BaMg5Ga2 [Immm] | WC | enthalpy of formation -0.27 eV atom⁻¹
C16H16O3 [P-1] | r2SCAN+rVV10 | enthalpy of formation -0.02 eV atom⁻¹
PtIrTeSe3 [Pm] | r²SCAN | enthalpy of formation -0.38 eV atom⁻¹
Ga2VMoO6 [C2/c] | r2SCAN+U | enthalpy of formation -2.12 eV atom⁻¹
Rh7Ag2In8 [I4/mmm] | GGA-PBEsol | enthalpy of formation -0.35 eV atom⁻¹
B19 TiPt [Pmma] | GGA-PBEsol | enthalpy of formation -0.95 eV atom⁻¹
Zn3WO5 [P1] | r²SCAN | enthalpy of formation -1.73 eV atom⁻¹
Ba2ZrNbO6 [Fm-3m] | LDA | enthalpy of formation -3.47 eV atom⁻¹
CaCrOTe2 [C2/m] | r²SCAN | enthalpy of formation -1.46 eV atom⁻¹
Cs2RbAsF6 [Fm-3m] | r²SCAN | enthalpy of formation -2.67 eV atom⁻¹
farringtonite Mg3(PO4)2 | GGA-PBE | enthalpy of formation -2.62 eV atom⁻¹; vs expt.: formation enthalpy -3780.7 kJ/mol (298 K)
TiRhCu2 [I4/mmm] | r²SCAN | enthalpy of formation -0.42 eV atom⁻¹
Rb2UPu2S6 [C2/m] | r2SCAN+rVV10 | enthalpy of formation -1.91 eV atom⁻¹
SrAu10Sn [Pmmm] | r²SCAN | enthalpy of formation -0.20 eV atom⁻¹
MgK2ZnH4F2 [I4/mmm] | HSE06 | enthalpy of formation -1.14 eV atom⁻¹
Ba2IrZn [R3m] | r2SCAN+rVV10 | enthalpy of formation -0.28 eV atom⁻¹
Cs3RbF [P21/c] | r2SCAN+rVV10 | enthalpy of formation -1.13 eV atom⁻¹
TaNb5Sn2 [P42/mcm] | r²SCAN | enthalpy of formation -0.21 eV atom⁻¹
Pd4Al3Ga3 [Pm], Pm order with 50% unlike pairs | r²SCAN | enthalpy of formation -0.68 eV atom⁻¹
Pd3Pt2Cu [P4/mmm] | r²SCAN | enthalpy of formation -0.06 eV atom⁻¹
Ni5Cu2 [C2/m] | r²SCAN (remark: doubtful) | enthalpy of formation 0.04 eV atom⁻¹
RbBiMgSe3 [P21/m] | r2SCAN+rVV10 | enthalpy of formation -1.07 eV atom⁻¹
In2SeS [P4/nmm], superlattice, 4/4 stacking | HSE06 | enthalpy of formation -0.43 eV atom⁻¹
Ba3Zn2Ga [C2/c] | r²SCAN | enthalpy of formation -0.29 eV atom⁻¹